First-principles data

Q: What does DFT (PBEsol) give for Ba8Ir4CuAu3 (space group R3m)?
A: The unit cell volume (hexagonal axes) is 1728 Å³, the number of formula units Z is 3 and the volume per atom is 35.99 Å³.